non-crystalline Ga2O3-GeO2-WO3-In2O3 (molar ratio 28:40:26.7:5.3); r²SCAN+rVV10 (remark: a learned potential made the glass); specific heat capacity in the harmonic approximation at 100 K 0.187 J/(g K); specific heat capacity in the harmonic approximation at 150 K 0.268 J/(g K); specific heat capacity in the harmonic approximation at 200 K 0.330 J/(g K); specific heat capacity in the harmonic approximation at 250 K 0.379 J/(g K); specific heat capacity in the harmonic approximation at 300 K 0.416 J/(g K); specific heat capacity in the harmonic approximation at 400 K 0.467 J/(g K)
UCoB4 [Pbam]; DFT-r2SCAN; worst-axis ρ0λ 100 ×10⁻¹⁶ Ω m²
Ba3Hg10In [Immm]; DFT-r2SCAN; N(EF) 0.45 per eV per atom
SrLaAgS3 [Pnma]; r²SCAN+rVV10; electron density-of-states effective mass 1.1 m_e; effective density of states for electrons at T = 300 K 2.8e+19 per cm³; energy difference between the first and second conduction bands 0.13 eV; effective mass (holes) 1.4 m_e; DOS effective mass m*_DOS (holes) 1.5 m_e; effective density of states in the valence band at 300 K 4.8e+19 per cm³
Ir2InPb [P4/mmm]; DFT-HSE06 (remark: without LO-TO splitting); highest optical phonon frequency at Γ 176 cm^-1
zinc-blende InP [F-43m], Si on In's site next to a vacancy of P; DFT-r2SCAN (remark: at or just beyond a band edge in HSE06); trap level Et − Ev (1−/0) 1.09 eV
Ag10PtAu [Fmmm], +1.5% biaxial strain in the (100) plane; EAM (force field); minimum optical phonon frequency ω_min at the Γ point (imaginary modes negative) 43.28 cm^-1
MoSi3C4 [P3m1]; RPA@r²SCAN; ΔHf 0.00 eV/atom
CaCo3O(PO4)3 [P2_1/m]; r²SCAN+U; energy above the convex hull 36 meV/atom; mass density 3.69 g/cc
InAl3Te4 [P6_3mc]; r²SCAN+rVV10; mean force-constant self-term for In 125 N/m; mean force-constant self-term for Al 126 N/m; mean force-constant self-term for Te 106 N/m
La2PdPt4Al3 [P-4m2]; DFT-r2SCAN; CIE 1976 lightness 76; a* coordinate in CIELAB color space 7; colour coordinate b* 1; metric chroma C*ab 8
Mo2Re2H3 [P3m1]; DFT-r2SCAN; calculated band-gap energy 0.00 eV
PdPtAgGa [I4/mmm], +2% biaxial strain in the (001) plane, other dimensions held; DFT-r2SCAN (remark: without LO-TO splitting); highest optical phonon frequency at Γ 208 cm^-1
FeBPO4(OH)2 [P3_221]; r²SCAN+U shifted to the HSE06 gap; n(E ⊥ c) at 589 nm 1.64; refractive index nc at 589 nm 1.68
Ba2Pd7 [R-3m]; DFT-r2SCAN; worst-axis ρ0λ 31.7 ×10⁻¹⁶ Ω m²
aluminum phosphate [I-4]; DFT-r2SCAN; calculated lowest direct bandgap 6.51 eV
RhIrB [P2_1/m]; DFT-r2SCAN; mean imaginary dielectric constant ε₂ due to interband transitions at wavelengths of 800 to 2500 nm 41
silicon ditelluride [Pa-3]; DFT (LDA); ΔHf 0.14 eV/atom
SrMgSi [Pnma], lithium replacing magnesium; r²SCAN with HSE06 band edges; trap level Et − Ev (1−/0) 0.01 eV; trap depth Ec − Et (1−/0) 0.35 eV
C3H6N14O2 [P-1]; r²SCAN+rVV10; N 2p orbital occupancy per atom 3.1; centre of gravity of the occupied N 2p states with respect to the top of the valence band -4.83 eV
YHf3Al8 [R3m]; DFT-r2SCAN; CIE 1976 lightness 82; a* coordinate in CIELAB color space -1; colour coordinate b* 2; metric chroma C*ab 2
Hf5Ag [P4/mmm]; MACE-MPA-0 (machine-learned potential); arithmetic mean of the Voigt and Reuss shear moduli 40.03 GPa; aggregate Young's modulus Y (VRH) 107.4 GPa; elastic stiffness c11 179.4 GPa; elastic stiffness c12 66.92 GPa; elastic stiffness c13 100.1 GPa; elastic stiffness c33 128.0 GPa
Y6SeO12 [R-3], yttrium vacancy; DFT-HSE06 (remark: further charges may be stable); trap level Et − Ev (1+/3+) 0.95 eV; trap depth Ec − Et (1+/3+) 2.97 eV; trap level Et − Ev (1−/1+) 1.57 eV; trap depth Ec − Et (1−/1+) 2.35 eV; trap level Et − Ev (3−/1−) 1.97 eV; trap depth Ec − Et (3−/1−) 1.95 eV
SrTcF6 [R-3]; DFT-r2SCAN; average Bader charge of Sr 1.79 e; average Bader charge of Tc 2.42 e; average Bader charge of F -0.70 e